First-principles data

r2SCAN run on Ba3Mg2Au4Zn2 in P-3m1, trigonal finished: unit-cell volume (11 atoms) = 308.4 Å³
r2SCAN+U+rVV10 run on TlVF2 in R-3m, rhombohedral finished: unit-cell volume (hexagonal axes, 12 atoms) = 223.3 Å³
PET-MAD-S 1.6 (machine-learned potential) run on AuTePSe in R3m, rhombohedral finished: unit-cell volume (hexagonal axes, Z = 3) = 320.6 Å³
MACE-MPA-0 (machine-learned potential) run on MnFe2In3 in Cmmm, orthorhombic finished: unit-cell volume (Z = 2) = 203.3 Å³
r2SCAN run on SrNdGaO4 in Cmcm, orthorhombic finished: unit-cell volume = 365.1 Å³, number of formula units Z = 4
LDA run on NbCu5 in R-3c finished: unit-cell volume (hexagonal axes, Z = 6) = 437.7 Å³
MACE-MPA-0 (machine-learned potential) run on Zr2NbBi in P4/mmm, tetragonal finished: unit-cell volume = 88.92 Å³, number of formula units Z = 1
r2SCAN+rVV10 run on wurtzite CdTe in P63mc finished: unit-cell volume = 138.6 Å³, number of atoms in the cell = 4
PBEsol run on Ta3S4 in P6_3/m, hexagonal finished: unit-cell volume (14 atoms) = 260.5 Å³, volume per atom = 18.60 Å³
r2SCAN+D3 run on Bi3FeMo2O12 in C2/c, monoclinic (remark: D3 may have made this false) finished: unit-cell volume = 979.9 Å³, number of atoms in the cell = 72
optB88-vdW run on scheelite-type BaWO4 finished: unit-cell volume (Z = 4) = 405.1 Å³, volume per atom = 16.88 Å³
LDA run on MgRhSb in F-43m, cubic finished: unit-cell volume (Z = 4) = 229.6 Å³
r2SCAN+D3(BJ) run on BaCO3 in Imm2, orthorhombic finished: unit-cell volume (10 atoms) = 159.0 Å³, volume per atom = 15.90 Å³
HISS run on EuAgSn3 in I4mm, tetragonal finished: unit-cell volume (10 atoms) = 277.4 Å³
HISS+SOC run on BaMgHg2Al2 in P-3m1, trigonal finished: unit-cell volume = 148.3 Å³, number of atoms in the cell = 6
MACE-MPA-0 (machine-learned potential) run on La2Fe3CoAs2N2 in Cm finished: unit-cell volume = 286.7 Å³, number of formula units Z = 2
vdW-DF2 run on Ti3VB4 in Pm, monoclinic finished: unit-cell volume (8 atoms) = 85.80 Å³, volume per atom = 10.73 Å³
PBE+D3(BJ) run on Sb2S3 in Pnma, orthorhombic finished: unit-cell volume (Z = 4) = 468.2 Å³
HSE12s run on Ti2Ge in I4/mcm, tetragonal finished: unit-cell volume = 190.9 Å³, number of atoms in the cell = 12
MACE-MPA-0 (machine-learned potential) run on Pb2ZrTiO6 in P4mm, tetragonal finished: unit-cell volume (10 atoms) = 146.8 Å³
MEAM (force field) run on Fe9Co2Ni in P4/mmm finished: unit-cell volume = 139.7 Å³, number of formula units Z = 1, volume per atom = 11.64 Å³
LDA run on W2S3Se in P3m1, trigonal finished: unit-cell volume = 105.8 Å³, number of formula units Z = 1
rev-vdW-DF2 run on Cu3Ge in Pm-3m, cubic finished: unit-cell volume = 52.07 Å³, number of atoms in the cell = 4
r2SCAN run on Na2ZnTiS4 in I-4, tetragonal finished: unit-cell volume (16 atoms) = 382.9 Å³
LDA run on GeTe2 in Pbcn, orthorhombic finished: unit-cell volume = 335.4 Å³, number of atoms in the cell = 12
rVV10 run on Al3GaSe2S2 in Pm, monoclinic finished: unit-cell volume = 193.0 Å³, number of atoms in the cell = 8
HSE06 run on AlSbO4 in Cmmm finished: unit-cell volume (12 atoms) = 121.8 Å³
LDA run on YLuCo6B4 in P6/mmm finished: unit-cell volume = 121.9 Å³, number of atoms in the cell = 12, volume per atom = 10.15 Å³
PBEsol run on Sc2Pt3Si2 in Pbam, orthorhombic finished: unit-cell volume (14 atoms) = 220.6 Å³
PET-MAD-S 1.6 (machine-learned potential) run on Hf8Zn in I4/mmm finished: unit-cell volume (Z = 2) = 382.4 Å³
r2SCAN+rVV10 run on Ag3Ga in P-6m2, hexagonal finished: unit-cell volume = 66.80 Å³, number of formula units Z = 1
PBEsol run on MgHgZn2Te2Se2 in C2, monoclinic finished: unit-cell volume (16 atoms) = 441.8 Å³